Simulation summary

WNb$_{3}$S$_{8}$ [P-6m2] | PBE+D3(BJ) | unit-cell volume 220.4 Å³ | number of atoms in the cell 12
SrLaFeO$_{4}$ [I4mm] | r²SCAN | volume of the unit cell 189.1 Å³ | number of atoms in the cell 14
RhCu$_{2}$ [Fd-3m] | HSE12s | cell volume 303.3 Å³ | number of atoms in the cell 24 | volume per atom 12.64 Å³
CuBeGaTe3 [Cm] | r²SCAN | cell volume 308.2 Å³ | number of atoms in the cell 12 | volume per atom 25.68 Å³
Ti$_{3}$ZnIn [C2/m] | r²SCAN | unit cell volume (Z = 4) 348.6 Å³
BiCdSbO$_{6}$ [P312] | r2SCAN+rVV10 | unit cell volume 119.6 Å³ | number of formula units Z 1
Sr$_{4}$Au$_{4}$BiSb$_{3}$ [P-43m] | MACE-MPA-0 (machine-learned potential) | conventional cell volume 357.0 Å³ | number of formula units Z 1 | volume per atom 29.75 Å³
CsHoW2O8 [P-3m1] | r²SCAN | cell volume 256.2 Å³ | number of atoms in the cell 12
In$_{3}$Sc$_{2}$Os [P4/mmm] | rev-vdW-DF2 | unit cell volume (6 atoms) 133.7 Å³
K$_{3}$In$_{3}$Bi$_{2}$ [P-6m2] | r2SCAN+D3(BJ) (remark: doubtful: the k-mesh, or the interpolation on it, may be too coarse) | unit cell volume 295.2 Å³ | number of atoms in the cell 8
VSSe [P3m1] | PBE+D3(BJ) | unit cell volume 208.8 Å³ | number of atoms in the cell 12
Cs$_{3}$Pd(CN)$_{3}$ [P-62m] | r²SCAN | unit cell volume 277.9 Å³ | number of atoms in the cell 10
MgVH$_{4}$ [R-3m] | PBE | volume of the conventional unit cell (hexagonal axes) 130.5 Å³ | number of formula units Z 3 | volume per atom 7.250 Å³
Ba$_{8}$Sr$_{8}$Ca$_{8}$Mo$_{8}$O$_{47}$S [Imm2] | r²SCAN | volume of the conventional unit cell (Z = 2) 2349 Å³
In$_{2}$AlGaSb$_{4}$ [Pm] | PBE | volume of the unit cell 264.1 Å³ | number of formula units Z 1
NbVO$_{5}$ [Cm] | PBEsol | conventional cell volume 181.2 Å³ | number of formula units Z 2 | volume per atom 12.94 Å³
C6H8I4Hg2N2 [P-1] | HSE06+D3(BJ) | volume of the unit cell 379.0 Å³ | number of atoms in the cell 22
InC [P6$_{3}$/mmc] | CHGNet 0.3.0 (machine-learned potential) | unit cell volume 65.52 Å³ | number of atoms in the cell 4
TiPtS$_{2}$Se$_{2}$ [P2/m] | PBE+D3(BJ) | volume of the unit cell (Z = 1) 118.4 Å³
CaPtAuIn [R3m] | r2SCAN+SOC | conventional cell volume (hexagonal axes, 12 atoms) 265.4 Å³ | volume per atom 22.12 Å³
GdLaO2 [C2/m] | optPBE-vdW | unit cell volume 129.2 Å³ | number of formula units Z 2 | volume per atom 16.15 Å³
Y$_{2}$In$_{2}$AlN$_{5}$ [Imm2] | PBE | volume of the unit cell 259.0 Å³ | number of formula units Z 2
Au$_{2}$In$_{3}$ [P6$_{3}$/mmc] | mBEEF | unit-cell volume 228.1 Å³ | number of formula units Z 2 | volume per atom 22.81 Å³
HgMgSe2 [I-42d] | HSE06 | unit-cell volume 445.1 Å³ | number of formula units Z 4 | volume per atom 27.82 Å³
RhTeS$_{2}$ [C2/m] | LDA | conventional cell volume 161.6 Å³ | number of formula units Z 2
BaSr$_{4}$Au$_{2}$O$_{8}$ [I4/mmm] | HSE06 | conventional cell volume (30 atoms) 469.1 Å³ | volume per atom 15.64 Å³
BaLaZn4 [P6/mmm] | HSE12s | unit cell volume (Z = 1) 160.3 Å³ | volume per atom 26.71 Å³
Li$_{8}$Cd$_{4}$InSn$_{2}$SbTe$_{16}$ [P-4m2] | r2SCAN+rVV10 | cell volume 1035 Å³ | number of formula units Z 1
HfZr$_{2}$ZnO [Cmc2$_{1}$] | r²SCAN | unit cell volume (20 atoms) 333.5 Å³ | volume per atom 16.68 Å³
Mg$_{4}$RhPd [P4/mmm] | PET-OMAD-S (machine-learned potential) | unit cell volume (Z = 1) 102.7 Å³
Ca$_{2}$PtGaC$_{6}$ [P-6m2] | r²SCAN | unit cell volume 138.0 Å³ | number of atoms in the cell 10
Rh2ZnGe [Fm-3m] | r²SCAN | unit cell volume 215.7 Å³ | number of atoms in the cell 16